First-principles data

At the PET-OMat-S (machine-learned potential) level, Hf2Zr3N5 [Immm] shows a unit-cell volume of 238.9 Å³, a number of formula units Z of 2 and a volume per atom of 11.94 Å³. According to PBEsol, TiNb2Ge2 [P4/mbm] has a unit-cell volume of 160.8 Å³ and a number of atoms in the cell of 10. According to vdW-DF3-opt2, La2O2Te [I4/mmm] has a unit-cell volume (Z = 2) of 219.4 Å³. At the r2SCAN level, NaZnN [I4/mmm] shows a unit-cell volume (24 atoms) of 408.0 Å³ and a volume per atom of 17.00 Å³. At the r2SCAN+rVV10 level, Li2GeI4 [I4/mmm] shows a unit-cell volume of 494.5 Å³ and a number of atoms in the cell of 14. According to r2SCAN+rVV10, BaSrCuScO3Te [P4/nmm] has a unit-cell volume (16 atoms) of 285.4 Å³ and a volume per atom of 17.84 Å³. According to PBE+D3(BJ), AlB5P6 [Amm2] has a unit-cell volume (Z = 2) of 390.2 Å³. At the r2SCAN level, CsV3O8 [P-3m1] shows a unit-cell volume of 208.9 Å³ and a number of formula units Z of 1. At the r2SCAN level, chalcopyrite CuAlSe2 shows a unit-cell volume (16 atoms) of 345.0 Å³. At the r2SCAN level, GeSi2C2Sn [P3m1] shows a unit-cell volume of 186.6 Å³ and a number of formula units Z of 2. According to PET-OMat-S (machine-learned potential), Y2MgP2Br2 [R3m] has a unit-cell volume (hexagonal axes, Z = 6) of 1222 Å³. According to PBEsol, CaPb2Te3 [Immm] has a unit-cell volume (Z = 2) of 394.9 Å³. According to PET-MAD-S 1.6 (machine-learned potential), V3B4 [Immm] has a unit-cell volume (14 atoms) of 118.0 Å³. According to r2SCAN, CaGa2O4 [Pna2_1] has a unit-cell volume of 730.2 Å³ and a number of atoms in the cell of 56. At the PET-OMAD-S (machine-learned potential) level, HfPd3Te2Se6 [P1] shows a unit-cell volume (Z = 1) of 259.7 Å³ and a volume per atom of 21.64 Å³. According to PET-MAD-S 1.6 (machine-learned potential), HfPo [P6_3/mmc] has a unit-cell volume (4 atoms) of 101.0 Å³. According to HSE06, IrPdCuAl [F-43m] has a unit-cell volume (Z = 4) of 213.2 Å³. According to PBE+D3, CdHgSTe [R3m] has a unit-cell volume (hexagonal axes) of 367.1 Å³ and a number of formula units Z of 3. According to PBE, δ-WN [P-6m2] has a unit-cell volume of 20.75 Å³ and a number of atoms in the cell of 2. At the r2SCAN level, PuNi4Au [F-43m] shows a unit-cell volume (24 atoms) of 335.3 Å³ and a volume per atom of 13.97 Å³. At the r2SCAN+rVV10 level, LiTlPbCl4 [P2_1/m] shows a unit-cell volume (Z = 2) of 367.1 Å³. At the r2SCAN level, DyYO2Te [P2_1/c] shows a unit-cell volume (20 atoms) of 386.2 Å³. According to r2SCAN, BaMg6Ga2 [P4/mmm] has a unit-cell volume of 219.4 Å³, a number of atoms in the cell of 9 and a volume per atom of 24.38 Å³. At the r2SCAN level, Ti11Hg2Pb2B16 [P-6m2] shows a unit-cell volume (Z = 1) of 353.1 Å³.